Computed values

Within r²SCAN, the Ni-Cu-Ga compound Ni2Cu5Ga (#55) is found to have an unscreened Drude plasma energy of 4.90 eV, a lowest principal unscreened plasma frequency of 4.66 eV, a lowest plasmon energy ħω_pl of 11.42 eV, a localized surface plasmon resonance quality factor −ε_1/ε_2 at 633 nm of 0.69, a solar absorptivity of the opaque material of 30 % and a luminous transmittance of a 10 nm thick film of 27 %.